Simulation summary

CuPt-type InAlP₂ by DFT-PBEsol → unit cell volume (hexagonal axes, 12 atoms) 273.7 Å³
Mg2ZnAl6 (C2/m) by optPBE-vdW → unit cell volume (18 atoms) 339.4 Å³, volume per atom 18.86 Å³
Fr₂KSb (francium potassium antimonide) (F4̄3m, cubic) by r2SCAN+rVV10 → unit cell volume (16 atoms) 733.4 Å³, volume per atom 45.84 Å³
Mn₂CoO₆ (manganese cobalt oxide) (C2/m, monoclinic) by r2SCAN+rVV10 (remark: not the ground state) → unit cell volume 183.7 Å³, number of atoms in the cell 18, volume per atom 10.20 Å³